monoclinic ZrO2 (space group P21/c) | SevenNet-l3i5 (machine-learned potential) | unit-cell volume (Z = 4): 146.8 Å³
F3H2NZn2 (space group Pmn2_1, orthorhombic) | r2SCAN meta-GGA | unit-cell volume (Z = 2): 181.6 Å³